Calculated properties

We ran r2SCAN+U on Mg2Cr2VO2(PO4)3 [P1] and found that its modulus of rigidity (G) is 85 GPa and its modulus of elasticity is 215 GPa.
We ran r2SCAN+rVV10 on C6H10O5 [C2, no. 5] and found that its modulus of rigidity (G) is 8.4 GPa, its modulus of elasticity is 21.3 GPa, its Poisson's coefficient ν is 0.28, its calculated density is 1.63 g/cm^3, its incompressibility K is 14.5 GPa and its universal elastic anisotropy index is 4.7.
When LiNbO3-type ZnGeO3 [R3c] is calculated with DFT-r2SCAN, the modulus of rigidity (G) is 115 GPa, the modulus of elasticity is 295 GPa, the Poisson's coefficient ν is 0.28, the calculated density is 6.52 g/cm^3, the incompressibility K is 223 GPa and the universal elastic anisotropy index is 0.11.
When Ca2AuGa3 [Pmm2] is calculated with DFT-r2SCAN, the modulus of rigidity (G) is 36.0 GPa, the modulus of elasticity is 88.6 GPa, the Poisson's coefficient ν is 0.23, the calculated density is 6.15 g/cm^3, the incompressibility K is 47.0 GPa and the universal elastic anisotropy index is 1.5.
When Co2CrO5 [C2/c] is calculated with r2SCAN+U, the modulus of rigidity (G) is 137 GPa, the modulus of elasticity is 338 GPa, the Poisson's coefficient ν is 0.24, the calculated density is 5.72 g/cm^3, the incompressibility K is 211 GPa and the universal elastic anisotropy index is 0.37.
We ran DFT-r2SCAN on AlVMn2 [P4/mmm, no. 123] and found that its modulus of rigidity (G) is 85.8 GPa, its modulus of elasticity is 204 GPa, its Poisson's coefficient ν is 0.19, its calculated density is 5.60 g/cm^3, its incompressibility K is 108 GPa and its universal elastic anisotropy index is 1.1.
When double perovskite NbCoSr2O6 [Fm-3m, no. 225] is calculated with r2SCAN+U, the modulus of rigidity (G) is 117 GPa and the modulus of elasticity is 290 GPa.
We ran r2SCAN+rVV10 on C12H12Br2N2Zn [P-1, no. 2] and found that its modulus of rigidity (G) is 4.7 GPa, its modulus of elasticity is 12.9 GPa, its Poisson's coefficient ν is 0.36, its calculated density is 2.05 g/cm^3, its incompressibility K is 13.7 GPa and its universal elastic anisotropy index is 2.3.
We ran DFT-r2SCAN on high-pressure uranium(VI) oxide and found that its modulus of rigidity (G) is 49.4 GPa, its modulus of elasticity is 125 GPa, its Poisson's coefficient ν is 0.26, its calculated density is 8.80 g/cm^3, its incompressibility K is 86.8 GPa and its universal elastic anisotropy index is 0.74. Measurements on it find a density of 8.85 g/cm³ (η, X-ray).
We ran DFT-r2SCAN on ZrScMgN3 [R3m, no. 160] and found that its modulus of rigidity (G) is 88 GPa and its modulus of elasticity is 229 GPa.
We ran r2SCAN+rVV10 on BaLa2WO7 [P21/c] and found that its modulus of rigidity (G) is 57 GPa and its modulus of elasticity is 146 GPa.
We ran DFT-r2SCAN on InPt2Sr [R-3m, no. 166] and found that its modulus of rigidity (G) is 30.1 GPa, its modulus of elasticity is 78.2 GPa, its Poisson's coefficient ν is 0.30, its calculated density is 10.2 g/cm^3, its incompressibility K is 60.1 GPa and its universal elastic anisotropy index is 1.2.